r2SCAN predicts that α-Li3AlH6 has a net magnetic moment of 0.00 μB per formula unit.

r2SCAN predicts that Co3Pd (space group Imm2, no. 44) (remark: another spin order may be lower) has a net magnetic moment of 5.80 μB per formula unit.